First-principles data

Q: What does r2SCAN give for In3Ga5O12 in Ia-3d?
A: The volume of the conventional unit cell is 1776 Å³ and the number of atoms in the cell is 160.

Q: What does BEEF-vdW give for Rb2CdZnF6 in No. 225?
A: The unit cell volume is 675.3 Å³ and the number of formula units Z is 4.